First-principles data

compound  space group  method  result
WNi  P4/mmm  CHGNet 0.3.0 (machine-learned potential)  unit cell volume 26.45 Å³; number of formula units Z 1; volume per atom 13.23 Å³
Cr2Al9  #14  PBEsol  volume of the conventional unit cell (Z = 2) 332.5 Å³; volume per atom 15.11 Å³
HfCo2Ag  #123  r²SCAN  volume of the conventional unit cell (Z = 1) 56.55 Å³
ZrTiS4  I-4m2  PET-MAD-S 1.6 (machine-learned potential)  volume of the conventional unit cell (12 atoms) 265.1 Å³; volume per atom 22.09 Å³